Calculated properties

When LiBiCl₆ (P312) is calculated with vdW-DF3-opt1, the lowest optical phonon at the zone centre (negative if imaginary) is 63.91 cm⁻¹.

We ran DFT-HSE06 on Hf4RuCo (I422) and found that its lowest optical phonon at the zone centre (negative if imaginary) is 63.37 cm⁻¹.